Crystal & Symmetry & Functional & Result \\
\hline
AlSbSe & P2₁/m, #11 & rev-vdW-DF2 & cell volume V 175.3 Å³; number of atoms in the cell 6 \\
Zn₂Fe & I4₁/amd, #141 & DFT-r2SCAN & cell volume V (24 atoms) 312.1 Å³ \\
TlBiSe₂ (thallium bismuth selenide) & R-3m, #166 & DFT-r2SCAN & cell volume V (hexagonal axes) 362.0 Å³; number of formula units Z 3; volume per atom 30.17 Å³ \\
AlTi₅ & Cmmm, #65 & EAM (force field) & cell volume V (Z = 2) 207.3 Å³; volume per atom 17.28 Å³ \\
NbTaN₂ & Cm, #8 & DFT-PBEsol & cell volume V 270.2 Å³; number of formula units Z 6 \\
Pd₂VHfSi₄ & P4/mmm, #123 & N12 & cell volume V 113.2 Å³; number of formula units Z 1 \\
Sn₃Li₄GeN₄O₄ & P1, #1 & MACE-MPA-0 (machine-learned potential) & cell volume V 207.9 Å³; number of atoms in the cell 16 \\
NiZnY₂Se₅ & P1, #1 & r²SCAN+rVV10 & cell volume V (Z = 8) 1814 Å³ \\